Q: What does BLYP give for monoclinic AgPdNi2Si4 [Pm]?
A: The volume of the unit cell (Z = 1) is 122.7 Å³ and the volume per atom is 15.34 Å³.

Q: What does r²SCAN give for monoclinic Pd8AuSn2 [C2/m]?
A: The volume of the unit cell (22 atoms) is 354.6 Å³ and the volume per atom is 16.12 Å³.